Compound & Space group & Case & Theory & Result \\
\hline
SrCuCrS$_{3}$ & Cmcm & evaluated at temperature T = 600 K & r2SCAN & κ$_{lat}$ (a axis) 2.8 W/(m K); b-direction phonon thermal conductivity k$_{ph}$ 1.4 W/(m K); lattice thermal conductivity along the c axis 1.4 W/(m K) \\
PrBr$_{3}$ & P6$_{3}$/m & evaluated at temperature T = 600 K & r²SCAN+rVV10 & κ$_{lat}$ 1.0 W/(m K); isotope-pure lattice thermal conductivity (LTC) 1.0 W/(m K); lattice thermal conductivity of a polycrystal with 100 nm grains 0.92 W/(m K); phononic thermal diffusivity 0.75 mm²/s; ρc_v 1.36 MJ/(m³ K); heat-capacity-weighted phonon–phonon linewidth in per cent of frequency 4.7 \\
AgCd2InSe4 & I-42m & at 300 K & r²SCAN+rVV10 & κ$_{lat}$ (a axis) 1.4 W/(m K); b-direction phonon thermal conductivity k$_{ph}$ 1.4 W/(m K); lattice thermal conductivity along the c axis 1.5 W/(m K) \\
Ba$_{3}$MnRu$_{2}$O$_{9}$ & P-3m1 & evaluated at temperature T = 600 K & r²SCAN+U & κ$_{lat}$ 2.5 W/(m K); isotope-pure lattice thermal conductivity (LTC) 2.5 W/(m K); lattice thermal conductivity of a polycrystal with 100 nm grains 2.1 W/(m K); phononic thermal diffusivity 0.84 mm²/s; ρc_v 2.95 MJ/(m³ K); heat-capacity-weighted phonon–phonon linewidth in per cent of frequency 5.1 \\
HfV2O6 & C2/m & at 600 K & r²SCAN+U & κ$_{lat}$ (a axis) 2.8 W/(m K); b-direction phonon thermal conductivity k$_{ph}$ 4.5 W/(m K); lattice thermal conductivity along the c axis 3.8 W/(m K) \\
Sr$_{6}$MnIn(BO$_{3}$)$_{6}$ & P-1 & evaluated at temperature T = 300 K & r²SCAN+U & κ$_{lat}$ (a axis) 2.4 W/(m K); b-direction phonon thermal conductivity k$_{ph}$ 2.3 W/(m K); lattice thermal conductivity along the c axis 2.3 W/(m K) \\
NaGaO$_{2}$ & R-3m & evaluated at temperature T = 600 K & r2SCAN & κ$_{lat}$ (a axis) 6.8 W/(m K); b-direction phonon thermal conductivity k$_{ph}$ 6.8 W/(m K); lattice thermal conductivity along the c axis 3.6 W/(m K) \\
AsI$_{3}$ & R-3 & evaluated at temperature T = 300 K & r²SCAN+rVV10 & κ$_{lat}$ (a axis) 0.72 W/(m K); b-direction phonon thermal conductivity k$_{ph}$ 0.72 W/(m K); lattice thermal conductivity along the c axis 0.34 W/(m K) \\